r²SCAN+rVV10 predicts that C10H8F3LiN4O (space group P-1) has a band gap pressure coefficient of -104 meV/GPa, a calculated volume deformation potential of the band gap aV of 1.39 eV, a calculated volume deformation potential of the minimum direct band gap of 1.18 eV and a hydrostatic bulk modulus of 13.4 GPa. r2SCAN meta-GGA predicts that SrHo₂S₄ (space group Pnma) (remark: 4f levels left out) has a band gap pressure coefficient of -48.3 meV/GPa, a calculated volume deformation potential of the band gap aV of 3.15 eV, a calculated volume deformation potential of the minimum direct band gap of 3.15 eV and a hydrostatic bulk modulus of 65.1 GPa. r²SCAN+rVV10 predicts that yttrium sesquisulfide (Y₂S₃) (space group R3̄c) has a band gap pressure coefficient of -12.4 meV/GPa, a calculated volume deformation potential of the band gap aV of 0.96 eV, a calculated volume deformation potential of the minimum direct band gap of 0.04 eV and a hydrostatic bulk modulus of 77.5 GPa. r2SCAN meta-GGA predicts that BaAg2SiSeS3 (space group P1) has a band gap pressure coefficient of -36.8 meV/GPa, a calculated volume deformation potential of the band gap aV of 1.43 eV and a hydrostatic bulk modulus of 38.8 GPa.